We ran DFT (PBEsol) on CoCuNi8Sn2 (P3m1, No. 156) and found that its volume of the conventional unit cell is 143.6 Å³, its number of formula units Z is 1 and its volume per atom is 11.97 Å³.
We ran DFT (PBEsol) on Ni3RuSb3 (P21, No. 4) and found that its unit cell volume is 225.3 Å³, its number of formula units Z is 2 and its volume per atom is 16.09 Å³.
We ran PET-OMat-S (machine-learned potential) on Ba2Cl2Te (P-3m1, No. 164) and found that its unit cell volume (5 atoms) is 190.9 Å³.
When NdOs4Sb12 (Im-3, No. 204) is calculated with DFT (r2SCAN), the volume of the unit cell (Z = 2) is 820.8 Å³ and the volume per atom is 24.14 Å³.
We ran PET-OMAD-S (machine-learned potential) on TiS (titanium monosulfide) (P63/mmc, No. 194) and found that its unit-cell volume is 57.01 Å³ and its number of formula units Z is 2.
We ran DFT (r2SCAN) on LaUS2 (R-3m) and found that its unit cell volume (hexagonal axes, Z = 3) is 287.2 Å³.
We ran r2SCAN+SOC on BaCuGaZn (R3m, No. 160) and found that its conventional cell volume (hexagonal axes, Z = 3) is 281.9 Å³.
We ran Stillinger-Weber (force field) on hexagonal diamond silicon (P63/mmc, No. 194) and found that its unit cell volume is 80.09 Å³ and its number of atoms in the cell is 4.
When FeAsS (P21/c) is calculated with MACE-MPA-0 (machine-learned potential), the unit cell volume (12 atoms) is 172.8 Å³.
When As4BeCdPb2 (I-42m, No. 121) is calculated with r2SCAN+rVV10, the cell volume (16 atoms) is 417.0 Å³ and the volume per atom is 26.06 Å³.
When L12 AuCu3 (Pm-3m) is calculated with EAM (force field), the unit cell volume is 52.74 Å³ and the number of formula units Z is 1.
We ran r2SCAN+D3(BJ) on In2Te3 (indium(III) telluride) (P1, No. 1) (remark: doubtful) and found that its unit cell volume is 167.9 Å³, its number of atoms in the cell is 5 and its volume per atom is 33.58 Å³.
When Pb2FeTaO6 (lead iron tantalate) (P4/mmm, No. 123) is calculated with SevenNet-0 (machine-learned potential) (remark: not the ground state), the cell volume V is 132.3 Å³ and the number of formula units Z is 1.
We ran DFT (LDA) on Hf4InNb4Zn (Cmmm, No. 65) and found that its unit cell volume is 368.3 Å³, its number of atoms in the cell is 20 and its volume per atom is 18.41 Å³.
We ran PET-OMat-S (machine-learned potential) on Nb2VSn (Ama2) and found that its unit cell volume (Z = 4) is 285.6 Å³.
When LuSiZn (P-6m2, No. 187) is calculated with DFT (PBEsol), the volume of the unit cell is 53.82 Å³ and the number of atoms in the cell is 3.